Task: estimate the r2SCAN meta-GGA result for intermetallic PaRu3Ga2 in P-3m1, no. 164.
Answer: energy above hull 19 meV/atom, cohesive energy 5.69 eV/atom, states at Fermi level 0.36 per eV per atom, unenhanced Sommerfeld coefficient 5.10 mJ/(mol K²), density 11.85 g/cm³ and formation energy with spin-orbit coupling -0.554 eV/atom

Q: What does r2SCAN meta-GGA give for PdSi4P4 in P1, no. 1?
A: The energy above hull is 47 meV/atom, the cohesive energy is 4.26 eV/atom, the states at Fermi level is 0.04 per eV per atom, the unenhanced Sommerfeld coefficient is 0.90 mJ/(mol K²) and the density is 3.51 g/cm³.

Task: estimate the r2SCAN meta-GGA result for Ag4AuSe2 in Cc.
Answer: energy above hull 101 meV/atom, cohesive energy 2.88 eV/atom, states at Fermi level 0.34 per eV per atom, unenhanced Sommerfeld coefficient 5.67 mJ/(mol K²), density 9.20 g/cm³ and formation energy with spin-orbit coupling -0.026 eV/atom

Task: estimate the r2SCAN meta-GGA result for intermetallic Sc3TiCo4 in P4/mmm, no. 123.
Answer: energy above hull 3 meV/atom, cohesive energy 4.79 eV/atom, states at Fermi level 0.36 per eV per atom, unenhanced Sommerfeld coefficient 6.80 mJ/(mol K²) and density 5.83 g/cm³

Task: estimate the r2SCAN+rVV10 result for intermetallic Ba6IrBi2 in P2_1/c, no. 14.
Answer: energy above hull 57 meV/atom, cohesive energy 3.61 eV/atom, states at Fermi level 0.24 per eV per atom, unenhanced Sommerfeld coefficient 5.13 mJ/(mol K²), density 5.87 g/cm³ and formation energy with spin-orbit coupling -0.698 eV/atom

Task: estimate the r2SCAN+rVV10 result for the barium lead iodide Ba3PbI2 in C2/c, no. 15.
Answer: energy above hull 0.0 meV/atom, cohesive energy 3.55 eV/atom, states at Fermi level 0.06 per eV per atom, unenhanced Sommerfeld coefficient 0.90 mJ/(mol K²), density 5.34 g/cm³ and formation energy with spin-orbit coupling -1.443 eV/atom

Q: What does r2SCAN meta-GGA give for intermetallic TaCrNi14 in P4/mmm, no. 123?
A: The energy above hull is 38 meV/atom, the cohesive energy is 4.83 eV/atom, the states at Fermi level is 1.20 per eV per atom, the unenhanced Sommerfeld coefficient is 45.1 mJ/(mol K²), the density is 9.92 g/cm³ and the formation energy with spin-orbit coupling is -0.049 eV/atom.

Task: estimate the r2SCAN+rVV10 result for the barium lanthanum aluminum phosphide Ba2LaAl2P4 in C2/m, no. 12.
Answer: energy above hull 73 meV/atom, cohesive energy 4.56 eV/atom, states at Fermi level 0.39 per eV per atom, unenhanced Sommerfeld coefficient 8.37 mJ/(mol K²) and density 4.28 g/cm³

Task: estimate the r2SCAN+rVV10 result for the lanthanum palladium antimonide LaPdSb3 in Pbcm, no. 57.
Answer: energy above hull 0.0 meV/atom, cohesive energy 4.24 eV/atom, states at Fermi level 0.24 per eV per atom, unenhanced Sommerfeld coefficient 2.80 mJ/(mol K²), density 7.79 g/cm³ and formation energy with spin-orbit coupling -0.830 eV/atom

Q: What does r2SCAN meta-GGA give for SrIr2Sn2 in I4/mmm?
A: The energy above hull is 62 meV/atom, the cohesive energy is 4.97 eV/atom, the states at Fermi level is 0.64 per eV per atom, the unenhanced Sommerfeld coefficient is 7.55 mJ/(mol K²), the density is 10.55 g/cm³ and the formation energy with spin-orbit coupling is -0.454 eV/atom.

Q: What does r2SCAN meta-GGA give for intermetallic ZrAuZn2 in Cmcm, no. 63?
A: The energy above hull is 4 meV/atom, the cohesive energy is 3.44 eV/atom, the states at Fermi level is 0.42 per eV per atom, the unenhanced Sommerfeld coefficient is 3.92 mJ/(mol K²), the density is 10.28 g/cm³ and the formation energy with spin-orbit coupling is -0.436 eV/atom.

Q: What does r2SCAN meta-GGA give for intermetallic CrCo5 in Amm2, no. 38?
A: The energy above hull is 166 meV/atom, the cohesive energy is 4.35 eV/atom, the states at Fermi level is 0.86 per eV per atom, the unenhanced Sommerfeld coefficient is 12.18 mJ/(mol K²) and the density is 8.84 g/cm³.

Task: estimate the r2SCAN meta-GGA result for the titanium vanadium tin nitride Ti3VSn2N2 in P3m1, no. 156.
Answer: energy above hull 67 meV/atom, cohesive energy 5.40 eV/atom, states at Fermi level 0.58 per eV per atom, unenhanced Sommerfeld coefficient 10.96 mJ/(mol K²), density 6.72 g/cm³ and formation energy with spin-orbit coupling -1.042 eV/atom

Task: estimate the r2SCAN+rVV10 result for the yttrium gallium iodide YGaI in P-3m1, no. 164.
Answer: energy above hull 0.0 meV/atom, cohesive energy 4.17 eV/atom, states at Fermi level 0.21 per eV per atom, unenhanced Sommerfeld coefficient 1.50 mJ/(mol K²), density 5.53 g/cm³ and formation energy with spin-orbit coupling -1.219 eV/atom

Task: estimate the r2SCAN+rVV10 result for the cerium copper chloride CeCu3Cl8 in C2/m, no. 12.
Answer: energy above hull 84 meV/atom, cohesive energy 3.62 eV/atom, states at Fermi level 0.82 per eV per atom, unenhanced Sommerfeld coefficient 23.0 mJ/(mol K²) and density 3.70 g/cm³

Q: What does r2SCAN meta-GGA give for SrY3Ir8 in R3m?
A: The energy above hull is 17 meV/atom, the cohesive energy is 6.66 eV/atom, the states at Fermi level is 0.73 per eV per atom, the unenhanced Sommerfeld coefficient is 20.8 mJ/(mol K²), the density is 14.45 g/cm³ and the formation energy with spin-orbit coupling is -0.737 eV/atom.

Task: estimate the r2SCAN meta-GGA result for Sc7NCl12 in R-3, no. 148.
Answer: energy above hull 0.0 meV/atom, cohesive energy 4.66 eV/atom, states at Fermi level 0.16 per eV per atom, unenhanced Sommerfeld coefficient 7.6 mJ/(mol K²) and density 2.94 g/cm³

Q: What does r2SCAN meta-GGA give for Sr2Cu6P3 in P-62m?
A: The energy above hull is 52 meV/atom, the cohesive energy is 3.89 eV/atom, the states at Fermi level is 0.19 per eV per atom, the unenhanced Sommerfeld coefficient is 5.1 mJ/(mol K²) and the density is 5.55 g/cm³.

Task: estimate the r2SCAN meta-GGA result for intermetallic SrRuGa2 in R-3m, no. 166.
Answer: energy above hull 58 meV/atom, cohesive energy 3.84 eV/atom, states at Fermi level 0.42 per eV per atom, unenhanced Sommerfeld coefficient 3.92 mJ/(mol K²) and density 6.21 g/cm³

Task: estimate the r2SCAN+rVV10 result for Ag3ZrBr2Cl6 in C2/m, no. 12.
Answer: energy above hull 27 meV/atom, cohesive energy 3.38 eV/atom, states at Fermi level 0.56 per eV per atom, unenhanced Sommerfeld coefficient 16.0 mJ/(mol K²) and density 4.35 g/cm³

Q: What does r2SCAN meta-GGA give for the lithium cerium iridium hydride LiCeIrH6 in F-43m, no. 216?
A: The energy above hull is 35 meV/atom, the cohesive energy is 3.51 eV/atom, the states at Fermi level is 0.33 per eV per atom, the unenhanced Sommerfeld coefficient is 7.11 mJ/(mol K²), the density is 6.16 g/cm³ and the formation energy with spin-orbit coupling is -0.543 eV/atom.

Task: estimate the r2SCAN meta-GGA result for ZrTiSbAs in P-6m2.
Answer: energy above hull 7 meV/atom, cohesive energy 4.93 eV/atom, states at Fermi level 0.36 per eV per atom, unenhanced Sommerfeld coefficient 3.40 mJ/(mol K²), density 6.72 g/cm³ and formation energy with spin-orbit coupling -0.988 eV/atom

Task: estimate the r2SCAN meta-GGA result for the vanadium molybdenum silicide V5MoSi2 in P-4m2, no. 115.
Answer: energy above hull 2 meV/atom, cohesive energy 5.30 eV/atom, states at Fermi level 1.11 per eV per atom, unenhanced Sommerfeld coefficient 20.96 mJ/(mol K²) and density 6.46 g/cm³

Q: What does r2SCAN meta-GGA give for intermetallic FeCoGa in I4mm, no. 107?
A: The energy above hull is 93 meV/atom, the cohesive energy is 4.19 eV/atom, the states at Fermi level is 0.46 per eV per atom, the unenhanced Sommerfeld coefficient is 3.27 mJ/(mol K²) and the density is 8.41 g/cm³.

Q: What does r2SCAN meta-GGA give for intermetallic Sr4Tl3Pb in I4/mmm, no. 139?
A: The energy above hull is 12 meV/atom, the cohesive energy is 2.59 eV/atom, the states at Fermi level is 0.46 per eV per atom, the unenhanced Sommerfeld coefficient is 8.64 mJ/(mol K²), the density is 7.15 g/cm³ and the formation energy with spin-orbit coupling is -0.612 eV/atom.

Task: estimate the r2SCAN meta-GGA result for La2Ir3PdGe4 in P-4m2.
Answer: energy above hull 19 meV/atom, cohesive energy 5.75 eV/atom, states at Fermi level 0.61 per eV per atom, unenhanced Sommerfeld coefficient 14.3 mJ/(mol K²), density 10.97 g/cm³ and formation energy with spin-orbit coupling -0.854 eV/atom

Task: estimate the r2SCAN meta-GGA result for intermetallic Zr5InSn3 in P6_3/mcm, no. 193.
Answer: energy above hull 0.0 meV/atom, cohesive energy 5.12 eV/atom, states at Fermi level 0.61 per eV per atom, unenhanced Sommerfeld coefficient 13.05 mJ/(mol K²), density 7.70 g/cm³ and formation energy with spin-orbit coupling -0.608 eV/atom

Q: What does r2SCAN meta-GGA give for intermetallic Sr2Rh3CuZn4 in P-4m2, no. 115?
A: The energy above hull is 64 meV/atom, the cohesive energy is 3.31 eV/atom, the states at Fermi level is 0.35 per eV per atom, the unenhanced Sommerfeld coefficient is 8.3 mJ/(mol K²) and the density is 7.21 g/cm³.

Q: What does r2SCAN meta-GGA give for Pd5AgAu4 in P4/mmm?
A: The energy above hull is 20 meV/atom, the cohesive energy is 3.79 eV/atom, the states at Fermi level is 0.46 per eV per atom, the unenhanced Sommerfeld coefficient is 10.8 mJ/(mol K²), the density is 14.7 g/cm³ and the formation energy with spin-orbit coupling is -0.097 eV/atom.

Q: What does r2SCAN+rVV10 give for the rubidium indium arsenide Rb2In2As3 in C2/m, no. 12?
A: The energy above hull is 39 meV/atom, the cohesive energy is 2.80 eV/atom, the states at Fermi level is 0.09 per eV per atom, the unenhanced Sommerfeld coefficient is 1.54 mJ/(mol K²) and the density is 4.79 g/cm³.

Q: What does r2SCAN meta-GGA give for intermetallic Hf3PdCu2Al3 in P-62m, no. 189?
A: The energy above hull is 0.0 meV/atom, the cohesive energy is 5.22 eV/atom, the states at Fermi level is 0.36 per eV per atom, the unenhanced Sommerfeld coefficient is 7.74 mJ/(mol K²), the density is 9.52 g/cm³ and the formation energy with spin-orbit coupling is -0.578 eV/atom.

Q: What does r2SCAN meta-GGA give for La5Ge2Te in I4/mcm, no. 140?
A: The energy above hull is 66 meV/atom, the cohesive energy is 4.70 eV/atom, the states at Fermi level is 0.70 per eV per atom, the unenhanced Sommerfeld coefficient is 13.28 mJ/(mol K²), the density is 6.47 g/cm³ and the formation energy with spin-orbit coupling is -0.991 eV/atom.